| Crystal | Symmetry | Case | Method | Remark | Result |
|---|---|---|---|---|---|
| InGaZnO4 | P2/m | antisite Zn on the Ga sublattice next to a Ga-site vacancy, alloy with ordered site occupancy | DFT-HSE06 | Zn_Ga–v_Ga(-4) may not be converged; shallow levels aren't counted | lowest stable charge -4 e |
| C13H14BClN4O4 | P-1 | - | r2SCAN+rVV10 | - | volume 9.7 Å³ per atom |